[PET-MAD-S 1.6 (machine-learned potential)] beta-NaFeO2-type GeN2Zn: volume of the conventional unit cell (Z = 4) = 181.6 Å³, volume per atom = 11.35 Å³
[MS1] C2Nb2Zr in Immm: unit cell volume = 140.9 Å³, number of formula units Z = 2, volume per atom = 14.09 Å³